Calculated properties

Crystal & Symmetry & Case & Theory & Remark & Result \\
\hline
PdSnSe₄ (palladium tin selenide) & P2/c & - & HSE06+D3 & - & calculated band gap 0.22 eV \\
KAg₃Mg₄P₄O₁₆ & P6₃ & - & DFT-r2SCAN & - & magnetic moment 0.00 μB per atom \\
Mg₂BO₃F & R3̄c & - & HSE06+BSE & - & binding energy of the lowest direct exciton 1.708 eV; energy of the lowest bright exciton 4.862 eV; refractive index at 589 nm with excitons 1.443 \\
K₂TiSb₂Se₆ & C2/m & - & r2SCAN+rVV10 & - & electron mass (along a) 1.6 m_e; electron mass (along b) 2.3 m_e \\
Sc2Au3 & I4/mmm & - & DFT-r2SCAN & - & mean interband ε2 from 800 to 2500 nm 25 \\
β-thulium pyrosilicate & - & - & r2SCAN shifted to the HSE06 gap & 4f levels left out & onset of direct absorption at 1 per μm 7.38 eV; calculated onset above band gap 0.74 eV; onset of direct absorption at 10 per μm 8.03 eV; direct absorption at 589 nm 0.00 per μm; efficiency of an ideal solar cell 0.5 μm thick by direct absorption 0.0 % \\
SrGaS3 & P-1 & at 600 K & DFT-r2SCAN & - & lattice thermal conductivity (a) 0.84 W/(m K); lattice thermal conductivity (b) 1.2 W/(m K); lattice thermal conductivity (c) 1.2 W/(m K) \\
Y₂MgIr₃Si₄ (yttrium magnesium iridium silicide) & P4̄m2 & - & DFT-r2SCAN & - & absorption of a small sphere in water (400 to 700 nm) 23 μm²/μm³; absorption of a small sphere in water (700 to 1350 nm) 5.8 μm²/μm³ \\
HfZr₂N (hafnium zirconium nitride) & Cmc2₁ & - & DFT-r2SCAN & - & shear modulus 78.4 GPa; Young's modulus 198 GPa; Poisson ratio 0.26; density 8.69 g/cm³; hydrostatic bulk modulus 139 GPa; universal anisotropy index 0.24 \\
Na2MgTiSe4 & I-4 & at 1 GPa & r2SCAN+rVV10 & doubtful: it relaxed to a cell whose proportions differ from the given one's by over 8% & calculated smallest direct gap 2.354 eV \\
La6Zn5 & Immm & - & DFT-r2SCAN & - & colour CIELAB (L*) 82; colour CIELAB (a*) 1; colour CIELAB (b*) 0.00; colour CIELAB (C*) 1 \\
Mg₂Pd₃Al₅ intermetallic & Cmc2₁ & - & DFT-r2SCAN & - & nearest neighbours (Pd–Al) 2.51 Å; nearest neighbours (Mg–Pd) 2.71 Å \\
TiW & Cmmm & - & DFT-r2SCAN & - & volume 16.1 Å³ per atom \\
Mg8Ga2Si & C2/m & - & DFT-r2SCAN & - & reflectance (450 nm) 75 %; reflectance (550 nm) 72 %; reflectance (633 nm) 70 %; reflectance (650 nm) 70 % \\
ZnBe2Te3 & Imm2 & temperature: 300 & Boltzmann equation in the hybrid HSE06 & - & mean lattice thermal conductivity in HSE06 at 300 K 21.42 W/(m K); lattice thermal conductivity in its worst direction at 300 K by the Boltzmann equation in HSE06 18.88 W/(m K); ratio of the best direction's lattice thermal conductivity to the worst's at 300 K by the Boltzmann equation in HSE06 1.33; mean width of the phonons, as a share of their frequency, at 300 K by the Boltzmann equation in HSE06 0.54 %; share of the lattice thermal conductivity that is tunnelling between modes at 300 K by the Boltzmann equation in HSE06 0.40 % \\
SrScO(BO₃) & Pnma & - & DFT-r2SCAN & - & strongest infrared line 1259 cm-1; strongest infrared line's intensity 1317 km/mol; total infrared intensity 6179 km/mol; highest polar longitudinal frequency 1362 cm-1 \\
MgCo₂Pb intermetallic & P4/mmm & - & DFT-r2SCAN & - & bulk modulus 129 GPa \\
TiNiRuZn & Pmmm & - & DFT-r2SCAN & - & elastic constant (C44) 108 GPa; elastic constant (C55) 125 GPa; elastic constant (C66) 96.5 GPa \\
C₁₂H₁₀Br₄Hg₂N₄ & P1̄ & - & r2SCAN+rVV10 & - & bulk modulus 13 GPa \\
Ti₃PdZn₆ intermetallic & P2₁/m & - & DFT-r2SCAN & - & magnetic moment 0.00 μB per atom \\
NaMoGa₂F₆ (sodium molybdenum gallium fluoride) & Fm3̄m & - & DFT-r2SCAN & - & lowest optical phonon at the zone centre (negative if imaginary) -97.59 cm⁻¹ \\
VHg intermetallic & R3̄m & - & MACE-MPA-0 (machine-learned potential) & not the ground state & shear modulus (Hill average) 30.23 GPa; Young's modulus (Hill average) 82.58 GPa; energy relative to the P21/m structure 265.2 meV/atom; Poisson's ratio (Hill average) 0.366; longitudinal speed of sound in a polycrystal 3.478 km/s; transverse speed of sound in a polycrystal 1.599 km/s \\
CrMnCuAu intermetallic & I4̄m2 & - & DFT-r2SCAN & - & nearest neighbours (Cr–Au) 2.74 Å; nearest neighbours (Mn–Cu) 2.74 Å \\
Na3NpO4 & Fmmm & - & r2SCAN+U & - & mean Bader charge (Na) 0.87 e; mean Bader charge (Np) 2.59 e; mean Bader charge (O) -1.30 e \\
ThIr2Si2 & P4/nmm & (100) surface, ending in ThIr2Si2 over ThIr2Si2 & DFT-r2SCAN & - & outer atoms move out from slab middle (Th) -0.15 Å; outer atoms move out from slab middle (Si) 0.09 Å \\
AgCuInGaTe₄ & I4̄ & gallium-site magnesium (Mg_Ga), growth conditions most conducive to defect formation & r2SCAN+rVV10 with HSE06 band edges & - & formation energy with Fermi level at valence band top (charge 0) 0.71 eV; formation energy with Fermi level at valence band top (charge -1) 0.73 eV \\
rubidium metavanadate (RbVO₃) & Pbcm & 300 K & DFT-r2SCAN & - & cubic forces at classical thermal displacements percent of harmonic 16 \\
strontium mononitride (SrN) & C2/m & +4.5% shear deformation between [100] and [010] & DFT-r2SCAN & - & mean distance to the nearest neighbour 2.224 Å; shortest distance from N to its first shell of neighbours 1.219 Å; longest distance from N to its first shell of neighbours 2.637 Å \\
SrIrGa6 & P4/mmm & - & PBEsol + spin-orbit coupling & - & superconducting temperature at other mu star (0.10) 1.5 K; superconducting temperature at other mu star (0.16) 0.49 K \\
CrFeIr2 & I-4m2 & - & DFT-r2SCAN & - & lowest optical phonon at the zone centre (negative if imaginary) 122.8 cm⁻¹ \\
ordered Sr₀.₅Ca₀.₅SnP & P4mm & - & r2SCAN+rVV10 & - & plasma frequency 4.25 eV; rms Fermi velocity 8.43 ×10⁵ m/s; resistivity times mean free path 25.7 ×10⁻¹⁶ Ω m²; lowest plasma frequency 1.90 eV; highest plasma frequency 5.03 eV; resistivity times mean free path along best axis 19.3 ×10⁻¹⁶ Ω m² \\
β-SnSe & Cmcm & Se 3d5/2 core level & DFT-HSE06 & - & binding energy from the valence band top 52.88 eV \\